Cr5Ir (Cmmm, No. 65) by DFT-r2SCAN -> volume-specific absorption cross-section σ_abs/V of a small sphere in H₂O (400–700 nm) 10 μm²/μm³, volume-specific absorption cross-section σ_abs/V of a small sphere in H₂O (700–1350 nm) 3.4 μm²/μm³
MgPd2Al2 (P-3m1, No. 164) by DFT-r2SCAN -> perceptual lightness L* 77, CIELAB red-green coordinate a* 13, CIE b* 8, metric chroma C*ab 15
ThIrAl (P-62m, No. 189), 193Ir Mössbauer resonance by DFT-r2SCAN -> mean isomer shift δ with respect to metallic iridium 1.76 mm/s
zircon-type ZrSiO4, diffusion of O-site N via O vacancies, q=-1 by DFT-r2SCAN (remark: At the highest saddle the closed shell isn't the lowest electronic state) -> 3D migration barrier 4.07 eV, maximum E_saddle among steps that move the dopant 4.06 eV
K2NaInP2 (Ibam, No. 72) by r2SCAN with spin–orbit coupling -> intrinsic σ/τ at 900 K 0.00030 ×10¹⁸ per Ω m s
TaV (Pm-3m, No. 221), periodic 1/1 multilayer by vdW-DF3-opt2 -> average DOS within approximately ±0.4 eV of the Fermi level 1.605 states/eV per atom
AlBP2 (I-42d, No. 122) by DFT-HSE06 -> calculated smallest direct band-gap energy Eg,dir 1.50 eV, mass per unit volume 2.66 g cm⁻³, energy above the convex hull of competing phases 176 meV atom⁻¹
Al2AmS4 (Cccm, No. 66) by DFT-r2SCAN -> average net Bader charge per Al atom 2.35 e, average net Bader charge per Am atom 1.51 e, average net Bader charge per S atom -1.55 e
Mg2AgAu3 (P4/mmm, No. 123) by DFT-r2SCAN -> DOS at EF 0.27 per eV per atom
Ba5Ta4O15 (P-3m1, No. 164), Mo substituting for Ta (Mo_Ta), 2c site (0, 0, 0.31), most favorable growth conditions for this defect by r2SCAN with HSE06 band edges -> charge-state +1 formation energy (EF at the VB maximum) -3.41 eV, charge-state 0 formation energy (EF at the VB maximum) 0.14 eV, charge-state -1 formation energy (EF at the VB maximum) 4.28 eV
Cr4Ru (I4/m, No. 87), (100) face, 12.8 Å thick film by DFT-r2SCAN -> calculated band-gap energy 0.00 eV
Na2LiMnBr6 (P1, No. 1) by r2SCAN+U+rVV10 shifted to the HSE06 gap -> long-wavelength refractive index 2.25, ε∞ 5.05, real refractive index (589 nm) 1.79, Δn (long-wavelength limit) 0.623, Δn at 589 nm 0.929, photon energy hν at the 1 per micron onset of direct absorption 1.18 eV
Sr3Zn2P4 (C2/m, No. 12) by DFT-r2SCAN -> volume 22.9 Å³/atom
Ca2IrO4 (Cmmm, No. 65) by DFT-r2SCAN -> density of states at the Fermi level with spin-orbit coupling 0.22 per eV per atom, cohesive energy per atom with spin-orbit coupling (SOC) 5.40 eV atom⁻¹
ordered MgTe0.25Se0.75 (R3m, No. 160), Li substituting for Mg (Li_Mg), 3a site, fractional coordinates 0, 0, 0.75, growth limit where the defect forms most readily by r2SCAN+rVV10 with HSE06 band edges (remark: further charges may be stable) -> charge-state -1 formation energy (EF at the VB maximum) 1.47 eV
CsRuTeO6 (Imma, No. 74) by DFT-HSE06 -> calculated smallest direct band-gap energy Eg,dir 2.18 eV
RuIrB2 (P-6m2, No. 187) by DFT-r2SCAN -> reflectivity for light of wavelength 450 nm 39 %, reflectivity for light of wavelength 550 nm 44 %, reflectivity for light of wavelength 633 nm 45 %, reflectivity for light of wavelength 650 nm 45 %
Ag2Te3 (R-3m, No. 166) by r2SCAN+rVV10 -> reflectivity for light of wavelength 450 nm 71 %, reflectivity for light of wavelength 550 nm 78 %, reflectivity for light of wavelength 633 nm 78 %, reflectivity for light of wavelength 650 nm 78 %
Cd2Re2O7 (Fd-3m) by B3LYP -> spin magnetic moment of Re 0.78 Bohr magnetons
Rb2PdHg2Cl8 (C2/m, No. 12) by DFT-PBEsol -> enthalpy of formation -1.08 eV atom⁻¹
Sr3Ni2O6 (R-3c, No. 167) by r2SCAN+U -> Js 0.17 T
BaRuAs (P4/nmm, No. 129), +1% isotropic strain within the (001) plane by PET-OMat-S (machine-learned potential) -> wavenumber of the lowest-lying optical phonon at the Brillouin zone centre (negative if imaginary) 59.94 cm^-1
Zn0.75Cd0.25S0.8125Te0.1875/Al0.875Ga0.125As0.9375Sb0.0625 heterojunction on GaAs(110) by HSE06 with spin–orbit coupling (remark: this method failed a lab check: barrier for electrons) -> ΔEc (Al0.875Ga0.125As0.9375Sb0.0625 relative to Zn0.75Cd0.25S0.8125Te0.1875) 0.373 eV
Ba2AuZn4Ga3 (P-4m2) by DFT-r2SCAN -> ρλ along the worst axis 34.4 ×10⁻¹⁶ Ω m²
Zr3NiSi3 (C2/m, No. 12) by DFT-r2SCAN -> Zr 4d PDOS per atom integrated over occupied states 3.2, occupied Zr 4d band center relative to the Fermi level -2.27 eV, Ni 3d PDOS per atom integrated over occupied states 8.9, occupied Ni 3d band center relative to the Fermi level -2.45 eV, Si 3p PDOS per atom integrated over occupied states 3.0, occupied Si 3p band center relative to the Fermi level -3.55 eV
KNaSO4 (P-3m1, No. 164), hole carriers by r2SCAN with spin–orbit coupling (remark: The holes are so heavy that they may hop rather than move in bands, which the calculation assumes) -> S (900 K, doping 1e+18 cm⁻³) 898 μV/K, S (900 K, doping 1e+19 cm⁻³) 700 μV/K, S (900 K, doping 1e+20 cm⁻³) 501 μV/K, S (900 K, doping 1e+21 cm⁻³) 303 μV/K
PdV4Se8 (F-43m, No. 216) by DFT-r2SCAN (remark: elastically unstable) -> elastic stiffness constant C11 51.3 GPa, elastic stiffness constant C12 69.5 GPa, elastic stiffness constant C44 17.0 GPa
RbKNaRhH6 (P3m1) by DFT-r2SCAN -> CBM effective mass 0.86 m_e
YPtIn2 (Cmcm, No. 63) by DFT-r2SCAN -> interband ε2 at 0.5 eV 37, interband ε2 at 0.75 eV 28, interband ε2 at 1 eV 21, interband ε2 at 1.25 eV 28, interband ε2 at 1.5 eV 25, interband ε2 at 2 eV 21
ordered K0.75Na0.25Te (Immm, No. 71) by r2SCAN+rVV10 -> me* (DOS) 1.6 m_e, effective conduction band density of states (300 K) 5.2e+19 cm⁻³, energy separation to the next conduction band 0.13 eV, effective mass (holes) 1.1 m_e, density of states effective mass of holes 1.2 m_e, valence band effective density of states Nv at 300 K 3.2e+19 cm⁻³
thallium lead iodide (I4/mcm, No. 140) by DFT-PBEsol -> wavenumber of the lowest-lying optical phonon at the Brillouin zone centre (negative if imaginary) -34.59 cm^-1, average high-frequency dielectric constant 6.773, n∞ (orientational average) 2.603
Li2BaPaF8 (I-4, No. 82) by r2SCAN shifted to the HSE06 gap -> index of refraction at 589 nm for light polarized perpendicular to the c-axis 1.49, c-axis refractive index at 589 nm 1.51